Simulation summary

Calculations on Al1 Cu2 Ga1 Te4 in I4̄ with GGA-PBEsol (remark: doubtful) yield a static k value of 14.